Crystal & Space group & Theory & Unit cell volume [Å³] & Number of formula units Z \\
\hline
orthorhombic LaNi$_2$Zn$_3$ & Amm2, no. 38 & DFT-r2SCAN & 194.0 & 2 \\
tetragonal Ti$_3$VO$_8$ & P$\bar{4}$m2, no. 115 & MACE-MPA-0 (machine-learned potential) & 140.8 & 1 \\